Calculated properties

1. tetragonal Co2WAl (P4/mmm): r2SCAN electrons per atom (filled shells, Co 3d) 7.9, band centre from the Fermi level (filled shells, Co 3d) -2.62 eV, electrons per atom (filled shells, W 5d) 5.0, band centre from the Fermi level (filled shells, W 5d) -3.22 eV, electrons per atom (filled shells, Al 3p) 2.5, band centre from the Fermi level (filled shells, Al 3p) -4.49 eV
2. tetragonal KGaPo2(101) (I4/mcm), d_slab = 11.0 Å: HISS (remark: doubtful: it includes the strain energy of another functional's geometry) surface energy 0.25 J/m²